compound	space group	method	lattice constant a [Å]	lattice constant b [Å]	lattice constant c [Å]	density [g/cm³]	mean distance to the nearest neighbour [Å]	mean distance from Sr to its 10 nearest neighbours [Å]
ordered Ba₀.₅Sr₀.₅O₂	Cmmm	r2SCAN	5.221	6.765	5.221	5.204	1.870	2.699